Simulation summary

- Co3Pd2Ge3 in P3m1: DFT (LDA) magnetic moment 0.2 μB/atom
- Ca2Cs3NpS6 in C2/m: r2SCAN+rVV10 magnetic moment 0.2 μB/atom
- Ag2CdSiSe3S in Cm: DFT (r2SCAN) magnetic moment 0.0 μB/atom
- Bi2CrTi6 in P-62m: DFT (r2SCAN) magnetic moment 0.0 μB/atom
- CuAl2-type FeGe2, +3% [100] uniaxial strain: rVV10 magnetic moment 0.4 μB/atom
- Sc2V3Sb4 in P-1: r2SCAN+rVV10 magnetic moment 0.0 μB/atom
- Ce2K3PbS6 in C2/m: r2SCAN+rVV10 magnetic moment 0.0 μB/atom
- Ga5P3SSe2 in Pmm2: DFT (r2SCAN) magnetic moment 0.0 μB/atom
- Ba3Ir2O9Sr in C2/c: DFT (r2SCAN) magnetic moment 0.0 μB/atom
- B2Os3Pu in P6/mmm: DFT (r2SCAN) magnetic moment 0.0 μB/atom
- O3Sc2 in R-3c: DFT (r2SCAN) magnetic moment 0.0 μB/atom
- OsSb5Ti10 in I422: DFT (r2SCAN) magnetic moment 0.0 μB/atom
- YZrIn2 in P4/mmm: DFT (r2SCAN) magnetic moment 0.0 μB/atom
- As2CdSn2 in Pc: r2SCAN+rVV10 magnetic moment 0.0 μB/atom
- Ca2GaO6Pt in P21/c: DFT (r2SCAN) magnetic moment 0.0 μB/atom